Simulation summary

| compound | method | remark | result |
|---|---|---|---|
| Cu5Sn4 with zinc occupying 2 out of 12 tin sites | r2SCAN | - | ΔV/V on formation from the elements -5.05 %; heat of formation (ΔH_form) -0.0360 eV/atom; energy relative to competing phases 0.019 eV/atom |
| Au9In4 with Cu on 14 of 36 Au sites and Zn on 6 of 16 In sites | r2SCAN | - | ΔV/V on formation from the elements -4.93 %; heat of formation (ΔH_form) -0.150 eV/atom; energy relative to competing phases 0.016 eV/atom |
| AuSn4 with iron occupying 1 out of 4 gold sites | r2SCAN | - | ΔV/V on formation from the elements -1.55 %; heat of formation (ΔH_form) -0.0337 eV/atom; energy relative to competing phases 0.044 eV/atom |
| crystalline Ni2Al3 | r2SCAN | - | ΔV/V on formation from the elements -1.73 %; heat of formation (ΔH_form) -309.5 kJ/mol; energy relative to competing phases -12.5 kJ/mol; elastic modulus 244 GPa; incompressibility 145 GPa; shear modulus G 100 GPa |
| Cu6Sn5 with 2/12 substitution of Cu atoms by Ag and 2/10 substitution of Sn atoms by Sb | r2SCAN | - | ΔV/V on formation from the elements -5.63 %; heat of formation (ΔH_form) -0.00197 eV/atom; energy relative to competing phases 0.035 eV/atom |
| Pd2Al with lead occupying 4 out of 8 aluminum sites | r2SCAN | - | ΔV/V on formation from the elements -8.68 %; heat of formation (ΔH_form) -0.534 eV/atom; energy relative to competing phases 0.040 eV/atom |
| crystalline Ni3Ga | r2SCAN | - | ΔV/V on formation from the elements -12.64 %; heat of formation (ΔH_form) -107.36 kJ/mol; energy relative to competing phases -15.00 kJ/mol; elastic modulus 237.500 GPa; incompressibility 203.1 GPa; shear modulus G 91.0 GPa |
| NiIn with silver occupying 1 out of 12 nickel sites | r2SCAN | - | ΔV/V on formation from the elements -6.54 %; heat of formation (ΔH_form) -0.1925 eV/atom; energy relative to competing phases 0.0208 eV/atom |
| CuSn | r2SCAN | - | ΔV/V on formation from the elements -4.72 %; heat of formation (ΔH_form) -10.00 kJ/mol; energy relative to competing phases -3.2 kJ/mol; elastic modulus 108 GPa; incompressibility 89 GPa; shear modulus G 42 GPa |
| Pd5Bi2 | r2SCAN | - | ΔV/V on formation from the elements -14.8 %; heat of formation (ΔH_form) -179.9 kJ/mol; energy relative to competing phases -5.60 kJ/mol; elastic modulus 79.9 GPa; incompressibility 124 GPa; shear modulus G 29 GPa |
| AgZn with antimony occupying 2 out of 10 zinc sites | r2SCAN | it fails the test of stability | ΔV/V on formation from the elements -1.13 %; heat of formation (ΔH_form) 0.0370 eV/atom; energy relative to competing phases 0.070 eV/atom |
| Au5Sn with palladium occupying 8 out of 20 gold sites | r2SCAN | - | ΔV/V on formation from the elements -6.25 %; heat of formation (ΔH_form) -0.232 eV/atom; energy relative to competing phases 0.057 eV/atom |